Computed values

At the DFT (r2SCAN) level, the 155Gd Mössbauer parameters of Gd₃Si₂S₈At in C2/c, No. 15 shows a mean IS (vs. SmPd₃ source) of 0.65 mm/s.